Sc-Mg-Ag compound ScMg<sub>4</sub>Ag<sub>5</sub> (space group P4/mmm) by r2SCAN -> calculated E<sub>gap</sub> 0.00 eV
C<sub>4</sub>H<sub>6</sub>N<sub>2</sub>OS (space group P2<sub>1</sub>2<sub>1</sub>2<sub>1</sub>) by HSE06 -> calculated E<sub>gap</sub> 4.94 eV
Mg2HgZn2Se5 (space group I-4m2), (100) surface, 8.3 Å film by HSE06 -> calculated E<sub>gap</sub> 2.23 eV
LaRu<sub>2</sub>SiP (space group I4mm) by HSE06 -> calculated E<sub>gap</sub> 0.00 eV
SiH3I (space group Pmn21), on the lattice of SiH3Br by SG4 -> calculated E<sub>gap</sub> 3.51 eV
W<sub>2</sub>SSe<sub>2</sub>Te (space group P3m1), (0001) in-plane biaxial strain of -0.8% by HSE06+D3 -> calculated E<sub>gap</sub> 1.32 eV
C<sub>6</sub>H<sub>2</sub>Al<sub>2</sub>Cl<sub>2</sub>O<sub>4</sub> (space group P-1) by DD-r²SCANH -> calculated E<sub>gap</sub> 4.70 eV
InGaBP<sub>3</sub> (space group P3m1), ε_[0001] = -3%, uniaxial by GW (G₀W₀@PBEsol) -> calculated E<sub>gap</sub> 0.60 eV
Au5Al (space group P4/mmm) by LDA (VWN) -> calculated E<sub>gap</sub> 0.00 eV
Bi<sub>5</sub>Al<sub>2</sub>O<sub>12</sub> (bismuth aluminum oxide) (space group C2/m) by HSE06 -> calculated E<sub>gap</sub> 0.00 eV
La<sub>2</sub>NiSnO<sub>6</sub> (lanthanum nickel tin oxide) (space group P2<sub>1</sub>/c) by r²SCAN+U -> calculated E<sub>gap</sub> 3.70 eV
W<sub>3</sub>ZrS<sub>6</sub>Te<sub>2</sub> (space group Imm2) by rev-vdW-DF2 -> calculated E<sub>gap</sub> 0.00 eV